First-principles data

r²SCAN gives Hg2IrF8 in C2/m a shortest Ir–F bond length of 1.91 Å and a shortest Hg–F bond length of 2.23 Å.
r2SCAN + SOC predicts that electron carriers in MgIn₂O₄ in P4₁22, no. 91 has a Seebeck coefficient S at T = 300 K and doping concentration 1e+18 cm⁻³ of -316 μV K⁻¹, a Seebeck coefficient S at T = 300 K and doping concentration 1e+19 cm⁻³ of -138 μV K⁻¹ and a Seebeck coefficient S at T = 300 K and doping concentration 1e+20 cm⁻³ of -37 μV K⁻¹.